DFT results

Q: What does DFT-r2SCAN give for tetragonal InTe?
A: The crystal density is 6.04 g/cc, the E_compound − E_competing phases is 93 meV atom⁻¹ and the crystal binding energy relative to isolated atoms is 2.72 eV/atom.
Measurements on it find a density of 6.29 g/cm³ (298 K).